crystal; symmetry; functional; result
cubic Pd1 W31; Fm-3m, cubic; r2SCAN meta-GGA; "ρ_calc 18.97 g cm⁻³; atomization energy per atom 7.80 eV/atom; density of states at the Fermi level 0.419 per eV per atom"
orthorhombic lithium indium oxide; Pmm2, orthorhombic; r2SCAN meta-GGA; "ρ_calc 5.88 g cm⁻³; decomposition energy (negative if stable) 30 meV/atom; atomization energy per atom 4.33 eV/atom"